| Formula | Space group | Method | Lattice constant a [Å] | Lattice constant b [Å] | Lattice constant c [Å] | Density [g/cm³] | Mean distance to the nearest neighbour [Å] | Shortest distance between two atoms [Å] |
|---|---|---|---|---|---|---|---|---|
| orthorhombic Mo3Nb2Ti | Amm2, No. 38 | DFT-r2SCAN | 3.182 | 4.603 | 13.48 | 8.774 | 2.711 | 2.683 |